Simulation summary

Lu5Sn3 (P6_3/mcm); r²SCAN0; volume of the conventional unit cell: 421.3 Å³; number of formula units Z: 2
Ca5Al2Bi6 (Pbam); r²SCAN+rVV10; volume of the unit cell: 793.3 Å³; number of atoms in the cell: 26
Ag2ZnSiS2Se2 (C2); PBEsol; cell volume V (Z = 2): 347.5 Å³
BaSr2InGaSn2 (Imm2); PBEsol; cell volume: 459.9 Å³; number of atoms in the cell: 14
HfTi3Se8 (C2/m); MACE-MPA-0 (machine-learned potential); volume of the unit cell: 549.2 Å³; number of atoms in the cell: 24; volume per atom: 22.88 Å³
Hg2BiI (P3m1); SevenNet-0 (machine-learned potential); unit cell volume: 142.6 Å³; number of atoms in the cell: 4
MgAl3SiN5 (P1); r2SCAN; conventional cell volume (Z = 2): 209.8 Å³
FeCoNi (I4mm); EAM (force field); volume of the conventional unit cell: 67.23 Å³; number of atoms in the cell: 6; volume per atom: 11.20 Å³
Ba3S (Cmme); MACE-MPA-0 (machine-learned potential); unit-cell volume (16 atoms): 710.6 Å³
Li2MoO4 (R3); PBE; unit cell volume (hexagonal axes, 21 atoms): 379.3 Å³; volume per atom: 18.06 Å³
hexagonal GaN; GFN1-xTB (tight binding); conventional cell volume (Z = 2): 51.84 Å³; volume per atom: 12.96 Å³
Hf4PtPd (P4/mmm); r2SCAN; unit-cell volume: 115.6 Å³; number of formula units Z: 1
SrZrRh2 (P4/mmm); PBEsol; cell volume: 78.82 Å³; number of atoms in the cell: 4; volume per atom: 19.70 Å³
LaCuZnGa2 (I-4m2); PBEsol; conventional cell volume (10 atoms): 184.1 Å³; volume per atom: 18.41 Å³
ZnSnO3 (R3m); HSE06; unit cell volume (hexagonal axes): 201.9 Å³; number of atoms in the cell: 15; volume per atom: 13.46 Å³
CsNa2BN2 (I4/mmm); r2SCAN; volume of the unit cell (Z = 2): 198.9 Å³
Zn5Ag3Al4 (Cm); SOGGA; unit cell volume: 365.7 Å³; number of atoms in the cell: 24
Mn3Fe3Ge2B (P-62m); r2SCAN; unit cell volume (Z = 1): 107.6 Å³
YRhTe (F-43m); MACE-MPA-0+D3(BJ) (machine-learned potential); unit-cell volume: 269.4 Å³; number of formula units Z: 4
Nb2MoVO8 (Pm); MACE-MPA-0 (machine-learned potential) (remark: doubtful: it relaxed to a cell whose proportions differ from the given one's by over 8%); cell volume V (Z = 1): 146.8 Å³; volume per atom: 12.23 Å³
Ag2CdGeSe2Te2 (C2); r2SCAN; conventional cell volume (16 atoms): 466.6 Å³
TaSi2C3 (P3m1); PBEsol; unit-cell volume (Z = 1): 64.95 Å³
Ag5Mg (R32); HSE06; unit cell volume (hexagonal axes): 321.4 Å³; number of formula units Z: 3
MgZnTe2 (P-4m2); LDA; unit cell volume: 119.0 Å³; number of formula units Z: 1; volume per atom: 29.75 Å³
La6OsTe2 (P-62m); r²SCAN+rVV10; unit cell volume (Z = 1): 274.1 Å³
Cs8Ag3AuBi4 (C2/m); PBEsol+D3; unit cell volume (32 atoms): 1264 Å³
Ge4P3H7 (R3); r2SCAN; unit cell volume (hexagonal axes): 764.4 Å³; number of atoms in the cell: 42
Ba2CdWO6 (I4/m); r2SCAN; unit cell volume: 292.2 Å³; number of atoms in the cell: 20
Li2CoO2F (P-3m1); PBE+U; conventional cell volume: 98.52 Å³; number of formula units Z: 2
In2GaAs3 (Cm); MACE-MPA-0 (machine-learned potential); volume of the unit cell: 332.7 Å³; number of atoms in the cell: 12
Be5Pd (F-43m); PBEsol; volume of the conventional unit cell (24 atoms): 210.9 Å³; volume per atom: 8.788 Å³
Ga2AlP3 (I-4m2); RPBE; cell volume V (Z = 2): 259.9 Å³